Computed values

## GeSc2Se4 in R3m
vdW-DF3-opt2 results
conventional cell volume (hexagonal axes): 504.1 Å³
number of atoms in the cell: 21